## Ti3Au2Ga in P4/mmm
DFT (r2SCAN) results
volume: 16.5 Å³ per atom

## Hf3Zr in Pmm2
DFT (r2SCAN) results
formation energy: 0.01 eV per atom